HfSiTe (P4/nmm) by r2SCAN+rVV10 => cell volume V 132.8 Å³, number of formula units Z 2
VZnAl2 (I-4m2) by r²SCAN => cell volume V (8 atoms) 113.3 Å³
hafnium disulphide (No. 194) by r2SCAN+D3(BJ) => cell volume V (6 atoms) 132.6 Å³
In₄Te₂SeS (No. 160) by LDA => cell volume V (hexagonal axes) 715.9 Å³, number of atoms in the cell 24, volume per atom 29.83 Å³
Cu₂V₂F₁₅ (No. 2) by r2SCAN+U => cell volume V 248.9 Å³, number of atoms in the cell 19, volume per atom 13.10 Å³
fluorite-type PtSn₂ by vdW-DF => cell volume V 303.7 Å³, number of formula units Z 4
Ag₂NiSiTe₄ (No. 121) by MACE-MPA-0 (machine-learned potential) => cell volume V 460.5 Å³, number of formula units Z 2, volume per atom 28.78 Å³
RhCo₃C (No. 221) by SCAN+rVV10 (remark: doubtful) => cell volume V 53.12 Å³, number of atoms in the cell 5
Nb₄S₅Se₃ (No. 156) by PBE+D3(BJ) => cell volume V 235.6 Å³, number of formula units Z 1
In₄Ga₂N₃As₃ (No. 8) by GGA-PBEsol => cell volume V 464.9 Å³, number of atoms in the cell 24, volume per atom 19.37 Å³
K2Ag2TiS4 (P42/mcm) by r2SCAN+rVV10 => cell volume V (Z = 2) 442.3 Å³, volume per atom 24.57 Å³
Ba₂YNi₃O₇ (No. 47) by r²SCAN => cell volume V 168.3 Å³, number of atoms in the cell 13, volume per atom 12.95 Å³
half-Heusler LiAlGe by LDA => cell volume V 207.5 Å³, number of formula units Z 4
CuSb (No. 11) by r²SCAN => cell volume V 171.8 Å³, number of formula units Z 4
TiPt₃Si₄ (No. 6) by r2SCAN+rVV10 => cell volume V 121.7 Å³, number of formula units Z 1
Al₂W₃ (No. 12) by AM05 => cell volume V 153.0 Å³, number of formula units Z 2, volume per atom 15.30 Å³
ThO(CN₂) (No. 11) by r²SCAN => cell volume V (Z = 2) 130.4 Å³, volume per atom 13.04 Å³
Ca₅AuGa₄ (No. 123) by r²SCAN => cell volume V (10 atoms) 241.1 Å³, volume per atom 24.11 Å³
tungsten telluride (No. 160) by rev-vdW-DF2 => cell volume V (hexagonal axes, Z = 3) 231.1 Å³, volume per atom 25.68 Å³
La₈Pd₂Ag (No. 12) by r²SCAN => cell volume V 683.9 Å³, number of atoms in the cell 22
KLaTeS (No. 166) by r2SCAN+rVV10 => cell volume V (hexagonal axes) 796.3 Å³, number of formula units Z 6
Zn2TeSe (Pmc21) by GGA-PBEsol => cell volume V (8 atoms) 200.7 Å³
Mo3Rh (Pm-3n) by r²SCAN => cell volume V 122.1 Å³, number of atoms in the cell 8
Au₂HgGeS₂Se₂ (No. 5) by PET-OMat-S+D3(BJ) (machine-learned potential) => cell volume V (Z = 2) 383.4 Å³, volume per atom 23.96 Å³
Zn2GeO3 (P21/c) by r²SCAN => cell volume V 322.8 Å³, number of formula units Z 4
Ca₂NiGe₂ (No. 12) by r²SCAN => cell volume V 414.2 Å³, number of atoms in the cell 20, volume per atom 20.71 Å³
Ba2SiGeN4 (I-4) by GGA-PBEsol => cell volume V 237.4 Å³, number of atoms in the cell 16
lead(II) selenide (No. 63) by rev-vdW-DF2 => cell volume V 229.7 Å³, number of formula units Z 4, volume per atom 28.71 Å³
HfTiN2 (P-6m2) by SevenNet-0 (machine-learned potential) => cell volume V 42.86 Å³, number of formula units Z 1
Ni₃Si₅P (No. 156) by SevenNet-0 (machine-learned potential) => cell volume V 120.4 Å³, number of formula units Z 1
Pb3ZrHf2O9 (P4/mmm) by GGA-PBEsol => cell volume V 209.7 Å³, number of atoms in the cell 15, volume per atom 13.98 Å³
YPb₂Sn (No. 63) by r²SCAN => cell volume V 459.0 Å³, number of formula units Z 4